DFT results

With r2SCAN+D3(BJ)-ATM, we obtain for NaSbTi2O6 (#12) a volume of the conventional unit cell (Z = 2) of 289.5 Å³.

Calculations on AgZnInSe3 (Cm) with HSE yield a unit cell volume of 317.8 Å³, a number of formula units Z of 2 and a volume per atom of 26.48 Å³.

Calculations on V4Nb5 (#139) with PET-OMat-S (machine-learned potential) yield a unit cell volume of 292.4 Å³ and a number of formula units Z of 2.

With GGA-PBE, we obtain for SrBeSiO4 (#173) a unit-cell volume (14 atoms) of 173.3 Å³.

Calculations on Sr2Pt4AgAs3 (P-4m2) with r²SCAN yield a unit cell volume (10 atoms) of 202.2 Å³ and a volume per atom of 20.22 Å³.

With PET-MAD-S 1.6 (machine-learned potential), we obtain for Li2AgCl3 (#71) a volume of the unit cell of 230.3 Å³ and a number of atoms in the cell of 12.

Calculations on Cd3MnS3Se (Amm2) with GGA-PBEsol yield a volume of the conventional unit cell of 393.2 Å³ and a number of atoms in the cell of 16.

Calculations on Se2I (#12) with PET-OMat-S+D3(BJ) (machine-learned potential) yield a unit cell volume of 362.9 Å³, a number of atoms in the cell of 12 and a volume per atom of 30.24 Å³.

Calculations on Cs2AgVBr6 (Fm-3m) with r2SCAN+U+rVV10 yield a conventional cell volume of 1240 Å³ and a number of formula units Z of 4.

With r2SCAN+rVV10, we obtain for LiInTe2 (#156) a unit cell volume of 117.5 Å³ and a number of formula units Z of 1.

With r²SCAN, we obtain for La2CuGaAl6 (#99) a unit-cell volume of 201.2 Å³ and a number of formula units Z of 1.

With optB86b-vdW, we obtain for B2 TiRu (#221) a unit cell volume of 28.67 Å³ and a number of formula units Z of 1.

With r²SCAN, we obtain for CuHg2ScSe4 (I-4) a volume of the unit cell of 427.1 Å³ and a number of atoms in the cell of 16.

Calculations on Yb2Al3Sn3 (Pmmm) with r²SCAN yield a unit cell volume (Z = 1) of 174.9 Å³.

With r²SCAN, we obtain for Al3C2N (#166) a unit cell volume (hexagonal axes, 72 atoms) of 806.4 Å³.

Calculations on Na2Se2S (Cmc21) with GGA-PBEsol yield a unit cell volume of 460.7 Å³ and a number of atoms in the cell of 20.